Calculated properties

orthorhombic AgLa2RbS4 (Cmcm) / r²SCAN+rVV10 / energy above hull (E_hull): 3 meV atom⁻¹ / cohesive energy per atom: 5.02 eV per atom / volumetric mass density: 4.57 g cm⁻³
K2LiVBr6 (C2/m) / r²SCAN+U+rVV10 / energy above hull (E_hull): 0.0 meV atom⁻¹ / volumetric mass density: 3.59 g cm⁻³
KGdTe2 (R-3m) / r²SCAN+rVV10 / energy above hull (E_hull): 0.0 meV atom⁻¹ / cohesive energy per atom: 4.19 eV per atom / volumetric mass density: 5.28 g cm⁻³ / E_form (SOC): -1.632 eV per atom
monoclinic Br6Ra2V (P21/c) / r²SCAN+U+rVV10 / energy above hull (E_hull): 7 meV atom⁻¹ / volumetric mass density: 5.50 g cm⁻³ / E_form (SOC): -2.064 eV per atom
LuSCl (Pmmn) / r²SCAN+rVV10 / energy above hull (E_hull): 0.0 meV atom⁻¹ / cohesive energy per atom: 5.47 eV per atom / volumetric mass density: 5.35 g cm⁻³
monoclinic CsNaTe2Zn (C2/c) / r²SCAN+rVV10 / energy above hull (E_hull): 24 meV atom⁻¹ / cohesive energy per atom: 2.68 eV per atom / volumetric mass density: 4.41 g cm⁻³ / E_form (SOC): -0.958 eV per atom
orthorhombic potassium thioarsenate (K3AsS4) (Pnma) / r²SCAN+rVV10 / energy above hull (E_hull): 0.0 meV atom⁻¹ / cohesive energy per atom: 3.32 eV per atom / volumetric mass density: 2.42 g cm⁻³
monoclinic CaO10S3 (P21/c) / r2SCAN meta-GGA / energy above hull (E_hull): 0.0 meV atom⁻¹ / cohesive energy per atom: 4.52 eV per atom / volumetric mass density: 2.55 g cm⁻³
monoclinic Na4Se4Th (C2/m) / r²SCAN+rVV10 / energy above hull (E_hull): 54 meV atom⁻¹ / cohesive energy per atom: 3.95 eV per atom / volumetric mass density: 3.99 g cm⁻³ / E_form (SOC): -1.536 eV per atom
trigonal Ag2Br9NpRb3 (P-3m1) / r²SCAN+rVV10 / energy above hull (E_hull): 47 meV atom⁻¹ / cohesive energy per atom: 3.27 eV per atom / volumetric mass density: 4.61 g cm⁻³ / E_form (SOC): -1.454 eV per atom
monoclinic Cu2HfSTe2 (C2/m) / r2SCAN meta-GGA / energy above hull (E_hull): 26 meV atom⁻¹ / cohesive energy per atom: 4.33 eV per atom / volumetric mass density: 7.07 g cm⁻³ / E_form (SOC): -0.715 eV per atom
CsScTe3O8 (P-1) / r2SCAN meta-GGA / energy above hull (E_hull): 0.0 meV atom⁻¹ / cohesive energy per atom: 4.42 eV per atom / volumetric mass density: 4.84 g cm⁻³ / E_form (SOC): -1.776 eV per atom
cubic AgAlFr2I6 (Fm-3m) / r²SCAN+rVV10 / energy above hull (E_hull): 68 meV atom⁻¹ / volumetric mass density: 5.74 g cm⁻³ / E_form (SOC): -1.026 eV per atom
monoclinic F6KNa2V (P21/c) / r²SCAN+U / energy above hull (E_hull): 44 meV atom⁻¹ / volumetric mass density: 2.92 g cm⁻³
monoclinic Br4CeCl2Cs2 (C2/m) / r²SCAN+rVV10 / energy above hull (E_hull): 5 meV atom⁻¹ / cohesive energy per atom: 3.74 eV per atom / volumetric mass density: 4.20 g cm⁻³
trigonal Ga4O9V2 (P-3c1) / r²SCAN+U / energy above hull (E_hull): 41 meV atom⁻¹ / volumetric mass density: 5.89 g cm⁻³